According to r2SCAN meta-GGA, monoclinic ordered Hf0.5Zr1.5Ni3 (Cm, monoclinic) has a unit cell volume (20 atoms) of 301.8 Å³ and a volume per atom of 15.09 Å³.

According to DFT (PBE), tetragonal CrNbCN (P4/mmm, tetragonal) (remark: not the ground state) has a unit cell volume (Z = 1) of 40.91 Å³.

According to PET-OMAD-S (machine-learned potential), cubic CuAg3Cl4 (P-43m, cubic) has a unit-cell volume of 188.2 Å³, a number of atoms in the cell of 8 and a volume per atom of 23.53 Å³.

According to SOGGA, tetragonal CdSiN2 (I-42d, tetragonal) has a volume of the unit cell of 187.1 Å³ and a number of atoms in the cell of 16.